Computed values

the (010) YRuO$_{3}$ surface (space group Pnma) was studied in r²SCAN (remark: may be polar), where its specific surface energy equals 1.7 J/m2.

Within r²SCAN, the (111) Ca$_{2}$Pd$_{2}$In surface (space group C2/c) is found to have a specific surface energy of 1.0 J/m2.

Within HSEsol, the (110) LiMoOsAl surface (space group F$\bar{4}$3m) (6.4 Å film) (remark: doubtful: it includes the strain energy of another functional's geometry) is found to have a specific surface energy of 2.8 J/m2.

Within PBEsol, the (010) Rb$_{4}$Au$_{2}$O surface (space group C2/m) (8.7 Å film) is found to have a specific surface energy of 0.2 J/m2.

The (001) surface of Ag2CdGeTe4 (space group I-4) was studied in r2SCAN+rVV10 (remark: may be polar), where its specific surface energy equals 0.5 J/m2.

Within r²SCAN, the (001) Sr$_{9}$La$_{6}$Al$_{6}$Re$_{2}$Tc$_{2}$O$_{35}$ surface (space group C2/m) is found to have a specific surface energy of 1.3 J/m2.

Within r²SCAN, the (111) surface of cubic perovskite BaNbO3 (space group Pm-3m) (ending in half a plane of Nb over BaO3) is found to have a specific surface energy of 1.6 J/m2.

Within r²SCAN, the (213) Ni$_{3}$CuZn$_{4}$ surface (space group I4/mmm) (no spin) is found to have a specific surface energy of 1.8 J/m2.